Calculated properties

crystal; symmetry; theory; electron density of states mass [m_e]; effective density of conduction states at 300 K [per cm³]; distance to the next conduction band [eV]; hole mass [m_e]; hole density of states mass [m_e]; effective density of valence states at 300 K [per cm³]
rhombohedral thallium dysprosium indium chloride TlDyIn2Cl6; No. 146; r2SCAN+rVV10; 3.8; 1.9e+20; 0.45; 3.0; 2.8; 1.2e+20
orthorhombic Bi2MoO6; -; DFT (r2SCAN); 3.2; 1.4e+20; 0.00; 3.6; 3.2; 1.5e+20